Computed values

Calculations on a B interstitial in melt-quenched amorphous O-La (40 at.% La, balance O) (site average) with DFT-HSE06 (remark: this method failed its lab check; a learned potential made the glass; only 1 of 4 sites gave a value) yield an effective correlation energy U (charge +2) of -0.59 eV.